Calculated properties

We ran DFT (PBEsol) on rhombohedral IrPdPtAgO₆ (R3, No. 146) and found that its conventional cell volume (hexagonal axes, 30 atoms) is 347.4 Å³ and its volume per atom is 11.58 Å³.

We ran PET-OMAD-S (machine-learned potential) on trigonal intermetallic Li₅In₄ (P3̄m1, No. 164) and found that its unit cell volume is 169.6 Å³, its number of formula units Z is 1 and its volume per atom is 18.84 Å³.

We ran r2SCAN meta-GGA on Nb2Se5 (Pmma) and found that its unit cell volume is 367.5 Å³ and its number of atoms in the cell is 14.

We ran PET-OMat-S (machine-learned potential) on orthorhombic intermetallic Y₂Ir₂Cd (Immm, No. 71) and found that its unit cell volume (10 atoms) is 216.5 Å³.

When hexagonal intermetallic ScTi₅ (P6̄2m, No. 189) is calculated with OFR2, the cell volume V is 107.7 Å³ and the number of atoms in the cell is 6.

When monoclinic intermetallic Na₅Hg₂ (C2/c, No. 15) is calculated with r2SCAN meta-GGA, the unit-cell volume is 830.2 Å³, the number of atoms in the cell is 28 and the volume per atom is 29.65 Å³.

We ran r²SCAN+rVV10 on cubic Mg₄N₂Se (Fd3̄m, No. 227) and found that its volume of the conventional unit cell is 860.2 Å³, its number of formula units Z is 8 and its volume per atom is 15.36 Å³.

When trigonal barium hafnium tin oxide Ba₃Hf₂SnO₉ (P3̄m1, No. 164) is calculated with PET-OMAD-S (machine-learned potential), the volume of the unit cell is 213.2 Å³ and the number of atoms in the cell is 15.

When Cu3Zn (R-3m) is calculated with MACE-MPA-0 (machine-learned potential), the unit cell volume (hexagonal axes, Z = 3) is 150.9 Å³.

We ran r²SCAN+SOC on tetragonal RuGeSi (P4/nmm, No. 129) and found that its volume of the conventional unit cell (6 atoms) is 90.87 Å³.

We ran DFT-LDA on cubic intermetallic ScAgCdAl (F4̄3m, No. 216) and found that its unit cell volume (16 atoms) is 281.3 Å³.

When RbGaO2 (Pbca) is calculated with HSE06 hybrid DFT, the volume of the conventional unit cell is 1047 Å³ and the number of formula units Z is 16.